First-principles data

Compound	Symmetry	Theory	Result
Zn₃MoN₄	P2₁	PBEsol	unit-cell volume (16 atoms) 196.0 Å³
InSn4Te5	R-3m	r²SCAN	unit cell volume (hexagonal axes) 954.0 Å³; number of formula units Z 3
SiC3	R3m	MEAM (force field)	unit cell volume (hexagonal axes) 86.70 Å³; number of atoms in the cell 12
K₂Sb₂HfS₆	P-3	PBEsol	unit cell volume (11 atoms) 289.7 Å³
Ga3B3As4Bi2	P3m1	PET-MAD-S 1.6 (machine-learned potential)	unit cell volume 245.7 Å³; number of formula units Z 1
Ti2Ge	P4/nmm	vdW-DF2	unit-cell volume 104.3 Å³; number of atoms in the cell 6
LaLuCu2O6	R32	r²SCAN	unit cell volume (hexagonal axes) 330.2 Å³; number of formula units Z 3
ScZr5Be2B10	C2/m	r²SCAN	unit cell volume (Z = 2) 385.2 Å³
InAlGa₂SbAs₃	Pmm2	PBEsol	volume of the conventional unit cell 204.7 Å³; number of formula units Z 1
NaCl-type CsBr	-	PBEsol	unit cell volume (8 atoms) 371.5 Å³
AcNiRuO₆	P312	r2SCAN+U	unit cell volume 118.7 Å³; number of formula units Z 1; volume per atom 13.19 Å³
Rh₄P₄Se₃S	R3	PBEsol	unit-cell volume (hexagonal axes) 567.4 Å³; number of formula units Z 3
SnSi₉	P2₁	r²SCAN	cell volume V 426.8 Å³; number of formula units Z 2
Sc₂VC₂	C2/c	PET-MAD-S 1.6 (machine-learned potential)	conventional cell volume (20 atoms) 271.8 Å³; volume per atom 13.59 Å³
SrLaPt₂P₂	P-3m1	PET-OMat-S (machine-learned potential)	cell volume (Z = 1) 131.2 Å³; volume per atom 21.87 Å³
NaN3	R-3m	SevenNet-l3i5+D3(BJ) (machine-learned potential)	cell volume V (hexagonal axes, Z = 3) 173.7 Å³
La₂GdLuO₆	P2₁/c	r²SCAN	volume of the conventional unit cell (Z = 2) 304.0 Å³
BaMn₇O₁₂	Im-3	PBE+U	cell volume (Z = 2) 437.2 Å³; volume per atom 10.93 Å³
ordered HgS₀.₅Se₀.₂₅Te₀.₂₅	I-42m	MS0	volume of the unit cell 461.2 Å³; number of atoms in the cell 16
Sb(BO3)(TeO3)	P-1	r2SCAN+rVV10	cell volume (18 atoms) 231.5 Å³
GeBi2Sb2Te7	P-3m1	LDA	cell volume V 369.2 Å³; number of atoms in the cell 12; volume per atom 30.77 Å³
GaSb	-	PBEsol	unit-cell volume 228.6 Å³; number of formula units Z 4
Al2AsSb	P3m1	PET-OMat-S (machine-learned potential)	volume of the conventional unit cell (4 atoms) 107.1 Å³
WZrS3Se	P3m1	rev-vdW-DF2	volume of the unit cell 124.8 Å³; number of atoms in the cell 6